| crystal | symmetry | system | functional | unrelaxed defect formation energy [eV] | change in total magnetic moment [μ_B] |
|---|---|---|---|---|---|
| Al7Sr8 | P213, cubic | neutral vacant Sr site, Sr-rich growth, Wyckoff site 12b at x = 0.05, y = 0.76, z = 0.19 | DFT-r2SCAN | 2.08 | -1.2 |
| InP | - | neutral vacant P site, at the P-rich extreme | r2SCAN+rVV10 | 3.42 | 1 |